Computed values

Calculations on tetragonal CaSr4O5 [I4/m] with r2SCAN0 yield a calculated band-gap energy of 6.0 eV.
With r2SCAN+rVV10, we obtain for Cd4Te3Se [P-43m] a Cd-projected mean phonon frequency of 96 cm⁻¹, a Te-projected mean phonon frequency of 109 cm⁻¹ and a Se-projected mean phonon frequency of 141 cm⁻¹.
Calculations on orthorhombic GaCuPtPd [Pmmm] with r2SCAN yield a Re(ε) at 633 nm of -6.7 and an imaginary part of the dielectric constant at a wavelength of 633 nm of 22.
With r2SCAN, we obtain for orthorhombic Ga4MgBa3 [Pmmn] a first-neighbor distance r(Ga–Ga) of 2.68 Å, a nearest-neighbour Mg–Ga distance of 2.70 Å and a nearest-neighbour Ba–Mg distance of 3.29 Å.
Calculations on monoclinic ULi4S4 [C2/m] with r2SCAN yield a mh* along b of 0.67 mₑ.
With r2SCAN, we obtain for tetragonal Sn4AuCu3Sr2 [P-4m2] a formation energy from the elements of -0.4 eV/atom.
Calculations on monoclinic VZnP2O7(110) surface [P2_1/c] (O termination above O and ZnVO5, from the bulk band edges) with r2SCAN+U yield a surface EA of 2.3 eV.
Calculations on tetragonal Co2GdB2 [I4/mmm] with r2SCAN yield an ε″ (interband, 3 eV) of 9.8 and an ε″ (interband, 5 eV) of 8.1.
Calculations on monoclinic Pt2MgK2O6 [C2/m] with r2SCAN shifted to the HSE06 gap yield a lowest photon energy with direct absorption coefficient α_dir ≥ 1 μm⁻¹ of 3.97 eV, a calculated absorption edge offset above Eg of 0.23 eV, a lowest photon energy with direct absorption coefficient α_dir ≥ 10 μm⁻¹ of 4.12 eV, an absorption coefficient at 589 nm from direct transitions of 0.00 per μm and a limiting efficiency of a 0.5-micrometre-thick solar cell based on the direct absorption spectrum of 0.0 %.
With r2SCAN, we obtain for orthorhombic Mg3Rb4H10(001) surface [Cmce] (a half-occupied layer of H termination above Mg) a filled surface-state level above Ev of 0.17 eV and a direction-averaged surface stress (tensile positive) of -0.1 N/m.
With r2SCAN, we obtain for monoclinic Zn2SrSi2 [P2_1/m] an average Bader volume of Sr of 18.1 Å^3, an average Bader volume of Zn of 16.1 Å^3 and an average Bader volume of Si of 22.5 Å^3.
Calculations on In0.125Ga0.875As0.5P0.5/In0.1875Al0.8125As0.5625P0.4375 on GaAs(001) with HSE06 + spin-orbit coupling yield an electron barrier from In0.125Ga0.875As0.5P0.5 into In0.1875Al0.8125As0.5625P0.4375 of -0.063 eV, a hole barrier from In0.125Ga0.875As0.5P0.5 into In0.1875Al0.8125As0.5625P0.4375 of 0.448 eV, a calculated band gap Eg of In0.125Ga0.875As0.5P0.5 of 1.608 eV and a calculated band gap Eg of In0.1875Al0.8125As0.5625P0.4375 of 1.993 eV.